Computed values

[r2SCAN] hexagonal Sc2Ru3Al (P63/mmc, No. 194): net magnetic moment per formula unit = 2.0 μB
[r2SCAN] hexagonal TbNi6Ge4 (P-6m2, No. 187) (remark: 4f moments left out): net moment per formula unit = 0.00 μB